Within DFT (r2SCAN), RhZn2 intermetallic [Pnma, No. 62] is found to have a net moment of 0.00 μB/formula unit. Within r2SCAN+D4, Nb2Ta3O11Cl2 [Amm2, No. 38] is found to have a net moment of 0.00 μB/formula unit.